Computed values

ordered Sr$_{0.5}$Ca$_{0.5}$S (space group P4/mmm) was studied in r2SCAN+rVV10, where its energy above hull equals 32 meV/atom, its cohesive energy equals 5.03 eV/atom and its density equals 3.17 g/cm³.

Within DFT (r2SCAN), the Sc-Mg-In compound Sc$_3$Mg$_3$In$_2$ (space group Amm2) is found to have a mean Bader basin volume (Sc) of 17.0 Å³, a mean Bader basin volume (Mg) of 12.0 Å³ and a mean Bader basin volume (In) of 46.7 Å³.

the Ta-Pt-Cu compound TaPtCu$_4$ (space group F-43m) was studied in DFT (PBEsol), where its density of states within about 0.2 eV of the Fermi level equals 0.547 states/eV per atom, its shear modulus (Hill average) equals 99.85 GPa, its Young's modulus (Hill average) equals 260.6 GPa, its elastic constant C11 equals 353.5 GPa, its elastic constant C12 equals 157.8 GPa and its elastic constant C44 equals 101.2 GPa.

P6$_3$/mmc MoSe$_2$ (0001) contacted by P2$_1$3 PdGa (111) was studied in r2SCAN+rVV10 with HSE06 band edges (remark: this method failed a lab check: a barrier's change between two metals on one substrate), where its electron barrier equals 0.517 eV and its hole barrier equals 0.885 eV.

Within DFT (r2SCAN), the V-Fe-Co compound V$_2$FeCo$_9$ (space group P4/mmm) is found to have a width of hyperbolic range of 0.00 eV and a mean interband ε2 from 800 to 2500 nm of 57.

Within MS2, NaH3Se2O6 (space group P21/c) is found to have a formation energy of -1.02 eV per atom. In the lab, it shows a formation enthalpy of -1316.6 kJ/mol (single crystal, 298.15 K, solution/reaction calorimetry).

Within DFT (r2SCAN), NiSi(101)/Si(111) contact with In dopant atoms on interfacial Si sites (impurity sheet density 1.95×10¹⁴ cm⁻²) (remark: an idealized interface; this method failed its lab check) is found to have a segregation energy (from the interior of Si) of -1.45 eV, a segregation energy (from the interior of NiSi) of -1.07 eV, a partition energy (inside NiSi less inside Si) of -0.37 eV and a shift of the electron barrier (doped less clean) of 0.10 eV.

Within r2SCAN+U, Rb2Co(H2P2O7)2·2H2O (space group P-1) is found to have an energy above hull of 0.0 meV/atom and a density of 2.77 g/cm³.

Within HSE06 with spin-orbit coupling, Na$_2$BaPb$_2$TeSe$_3$ (space group R3m) is found to have a calculated band gap of 1.51 eV.

Within hybrid DFT (HSE06), the point defect Se$_{Te}^{0}$ (site 2 of 2) in Ge$_7$S$_3$Se$_2$Te$_2$ (space group Cm) (relative to the pure elements, supercell of 42 atoms) (remark: doubtful: it includes the strain energy of another functional's geometry) is found to have a formation energy of -0.49 eV.

the Ti-V-Pt compound Ti$_2$V$_2$Pt (space group I4/mmm) was studied in hybrid DFT (HSE06), where its density of states within about 0.2 eV of the Fermi level equals 0.687 states/eV per atom.

Within r2SCAN+rVV10, LiInI4 (space group P21/c) is found to have a mean electron effective mass of 1.80 electron masses.

Within DFT (r2SCAN), the Rh-Pt-Ag compound RhPt$_2$Ag (space group P4/mmm) is found to have a calculated band gap of 0.00 eV.

Within rev-vdW-DF2, monoclinic copper germanium sulfide is found to have a bulk modulus of 76 GPa.

Within HSE06+D3(BJ), selenium (Se) (space group P4$_2$/mnm) is found to have a lowest optical phonon at the zone centre (negative if imaginary) of -47.86 cm⁻¹.

The point defect Li$_{Ti}$ (12-fold site) in Ti$_5$Se$_4$ (titanium selenide) (space group I4/m) (1 out of 15) was studied in DFT (PBEsol), where its density of states within about 0.4 eV of the Fermi level equals 0.710 states/eV per atom.

A neutral He interstitial in Y8PTe4Se3 (space group R-3m) (32-atom cell) was studied in hybrid DFT (HSE06), where its density of states within about 0.4 eV of the Fermi level equals 0.314 states/eV per atom.

Within hybrid DFT (HSE06), Hf5MnFe4 (space group P4/mmm) (remark: doubtful: the run may have ended in a false, metastable or unconverged electronic or spin state) is found to have a net magnetic moment of 0.06 μB per atom.

β1-potassium hexafluorouranate(IV) was studied in r2SCAN+U and HSE06 (remark: signs depend on the cell's orientation), where its piezoelectric strain coefficient (d11) equals 6.5 pC/N.

Within r2SCAN+rVV10, AgInGeSe4 (space group I-4) is found to have a shear modulus of 18.3 GPa, a Young's modulus of 47.1 GPa, a Poisson ratio of 0.29, a density of 5.59 g/cm³, a hydrostatic bulk modulus of 37.2 GPa and a universal anisotropy index of 1.0.

cubic Laves phase CaRh$_2$ was studied in DFT (r2SCAN), where its states at the Fermi level per eV per atom of its element (Ca 3d) equals 0.12 and its states at the Fermi level per eV per atom of its element (Rh 4d) equals 1.54.

Y$_2$Zr$_2$N$_3$ (yttrium zirconium nitride) (space group C2/m) was studied in DFT (r2SCAN), where its volume equals 15.5 Å³ per atom.

Within DFT (r2SCAN), melt-quenched amorphous Se-Si-Te-Sb (19 at.% Si, 15 at.% Te and 12 at.% Sb, balance Se) (remark: a learned potential made the glass) is found to have a static dielectric constant of 9.00.

ordered Sc$_{0.25}$Al$_{0.75}$N (space group P3m1) was studied in HLE16, where its calculated widest gap near the Fermi level equals 3.378 eV and its calculated gap between filled and empty levels equals 3.378 eV.

Within r2SCAN with spin–orbit coupling, La3Ge3Cl2 (space group C2/m) (remark: The undoped crystal's own electrons and holes change the coefficient by 10 μV/K or more up to 10²¹ per cm³ at 300 K, up to 10²¹ at 600 K and up to 10²¹ at 900 K, and the second set's often at heavier doping and lower temperature too. Those values, of which some even have their sign reversed, hang on the overlap, and on giving electrons and holes the same relaxation time. r2SCAN can close a real gap. HSE06 gives these bands no gap) is found to have a undoped conductivity over relaxation time (best conducting, 300 K) of 160 ×10¹⁸ per Ω m s, a undoped conductivity over relaxation time (best conducting, 600 K) of 160 ×10¹⁸ per Ω m s, a undoped conductivity over relaxation time (best conducting, 900 K) of 160 ×10¹⁸ per Ω m s, a undoped conductivity over relaxation time (second, 300 K) of 37 ×10¹⁸ per Ω m s, a undoped conductivity over relaxation time (second, 600 K) of 37 ×10¹⁸ per Ω m s and a undoped conductivity over relaxation time (second, 900 K) of 37 ×10¹⁸ per Ω m s.

Within r2SCAN with spin–orbit coupling, p-type conduction in AgCuZnSiTe$_4$ (space group I-4) (remark: The undoped crystal's own electrons and holes change the coefficient by 10 μV/K or more up to 10¹⁹ per cm³ at 600 K and up to 10¹⁹ at 900 K, and the second set's often at heavier doping and lower temperature too. Those values, of which some even have their sign reversed, hang on the gap, and on giving electrons and holes the same relaxation time. r2SCAN usually makes a gap too narrow. HSE06 gives these bands a gap of 0.79 eV) is found to have a Seebeck coefficient at 600 K (doping 1e+18 per cm³) of 73 μV/K, a Seebeck coefficient at 600 K (doping 1e+19 per cm³) of 321 μV/K, a Seebeck coefficient at 600 K (doping 1e+20 per cm³) of 176 μV/K and a Seebeck coefficient at 600 K (doping 1e+21 per cm³) of 78 μV/K.

the Fe-Ni-Ga compound FeNi$_2$Ga (space group I4/mmm) (at the lattice parameters of FePt$_2$Ga) was studied in DFT (PBEsol), where its net magnetic moment equals 0.92 μB per atom. Experimentally, unstrained FeNi2Ga (orthorhombic martensite) has a saturation moment per atom of 0.792 μB (5 K).

Within r2SCAN+rVV10, YScTe$_3$ (yttrium scandium telluride) (space group Fdd2) is found to have a density of 5.34 g/cm³, an energy above competing phases of 8 meV/atom and a cohesive energy of 4.77 eV/atom.

The point defect F$_{S}$ in SiSeS (space group C2/m) was studied in r2SCAN+rVV10 with HSE06 band edges, where its unpaired electrons (charge +1) equals 0.00, its unpaired electrons (charge 0) equals 1 and its unpaired electrons (charge -1) equals 0.00.

LaMnIrGe$_2$ (lanthanum manganese iridium germanide) (space group I-4m2) was studied in DFT (r2SCAN), where its electrons per atom (filled shells, La 5d) equals 2.3, its band centre from the Fermi level (filled shells, La 5d) equals -2.78 eV, its electrons per atom (filled shells, La 4f) equals 0.2, its band centre from the Fermi level (filled shells, La 4f) equals -2.13 eV, its electrons per atom (filled shells, Mn 3d) equals 5.6 and its band centre from the Fermi level (filled shells, Mn 3d) equals -3.12 eV.

Within DFT (r2SCAN), Ag$_3$Bi$_4$O$_{12}$ (silver bismuth oxide) (space group Im-3) is found to have a plasma frequency of 1.93 eV, a rms Fermi velocity of 3.01 ×10⁵ m/s and a resistivity times mean free path of 41.6 ×10⁻¹⁶ Ω m².

Within r2SCAN+rVV10 and r2SCAN, Tl$_2$Sn$_2$S$_3$ (thallium tin sulfide) (space group C2/c) is found to have a strongest infrared line of 28 cm-1, a strongest infrared line's intensity of 598 km/mol, a total infrared intensity of 3924 km/mol and a highest polar longitudinal frequency of 300 cm-1.